Calculated properties

Compound & Space group & Method & Remark & Result \\
\hline
NpNi2 & Fd-3m & r2SCAN meta-GGA & - & magnetic moment 0.00 μB/formula unit \\
Fe$_2$Co$_3$Pt$_3$ & P4mm & MS2 & another spin order may be lower & total spin moment per formula unit 12.21 μB \\
ZnBeSe2 & P-4m2 & r2SCAN+rVV10 & - & net moment 0.00 μB per formula unit \\
chromium silicon tritelluride (CrSiTe$_3$) & R$\bar{3}$ & LDA (VWN) & - & net moment per formula unit 3.0 μB \\
Li2Ni3AlO6 & C2 & r2SCAN meta-GGA & other calculations of this phase find no net moment & net moment 5.00 μB per formula unit \\
hexagonal Gd2O2S & P-3m1 & PBEsol+SOC & other calculations of this phase find no net moment & total magnetic moment 13.91 μB per formula unit \\
PdZrSe$_2$S$_2$ & R$\bar{3}$m & r2SCAN+rVV10 & - & total magnetic moment per formula unit 0.00 μB \\
WMnNi$_{14}$ & P4/mmm & r2SCAN meta-GGA & - & net moment 11.22 μB/formula unit \\
KW$_2$As$_2$ & I4/mmm & r2SCAN meta-GGA & - & net moment 0.00 μB/formula unit \\
MgGd3O & R-3m & HSE06 hybrid DFT & - & total magnetic moment 0.00 μB per formula unit \\
Li$_7$W$_5$O$_{16}$ & P$\bar{1}$ & r2SCAN+U & - & total spin moment 3.00 μB per formula unit \\
thallium(I) tricyanomethanide (TlC$_4$N$_3$) & R$\bar{3}$c & r2SCAN+rVV10 & - & net moment 0.00 μB/formula unit \\